Computed values

Mg1 Rh1 Sm4 in F-43m, No. 216
functional: r²SCAN
width of the hyperbolic range of photon energy: 0.00 eV
chroma C*: 3
lightness L*: 81
redness a*: -2
yellowness b*: 2
least plasma energy over polarisations: 1.59 eV

WC-type zirconium monosulfide in P-6m2, No. 187
functional: r²SCAN
width of the hyperbolic range of photon energy: 0.00 eV
chroma C*: 2
lightness L*: 75
redness a*: 2
yellowness b*: 2
share of sunlight that a flat surface absorbs: 52 %

Nb1 O4 W1 in I41md, No. 109
functional: r²SCAN
width of the hyperbolic range of photon energy: 0.18 eV
chroma C*: 5
lightness L*: 58
redness a*: 3
yellowness b*: 4
least plasma energy over polarisations: 1.55 eV